Calculated properties

## double perovskite NbScBa₂O₆
GGA-PBEsol results
conventional cell volume: 549.5 Å³
number of atoms in the cell: 40